Q: What does DFT (r2SCAN) give for orthorhombic TaRh5 in Cmmm, #65 ((010) in-plane biaxial strain of +0.5%)?
A: The longest distance from Rh to its first shell of neighbours is 2.783 Å and the strain normal to the (010) plane is -0.473 %.